Computed values

Formula & Symmetry & Case & Method & Result \\
\hline
zinc-blende aluminum phosphide & F-43m, cubic & (110)-plane biaxial strain: +0.8% & GFN1-xTB (tight binding) & lowest zone-center optical phonon frequency (negative if imaginary) 357.9 1/cm \\
Rb2Os2Mo6O27 & P-1 & - & r²SCAN+U & volume 18.1 Å³/atom \\
KSrBr3 & R-3, rhombohedral & - & r²SCAN+rVV10 & volume 38.2 Å³/atom \\
PbMg(CO3)2 & R32, rhombohedral & - & DFT-HSE06 & calculated smallest direct gap 5.48 eV \\
Ti5Mo2C3N4 & R-3m, rhombohedral & - & DFT-r2SCAN & modulus of elasticity in shear 208 GPa; Young's modulus (Y) 511 GPa \\
Rb2HgS2 & Pa-3, cubic & - & r²SCAN+rVV10 & calculated bandgap 2.66 eV \\
Rb3AlSb2 & Ibam, orthorhombic & - & r²SCAN+rVV10 & crystallographic density Dx 3.62 g/cm3; ΔE vs. competing phases 3 meV atom⁻¹; atomisation energy per atom 2.52 eV atom⁻¹ \\
FePdF5 & C2/m & - & r²SCAN+U & largest site-resolved magnetic moment 3.95 Bohr magnetons; saturation magnetisation μ_0M_s 0.33 T \\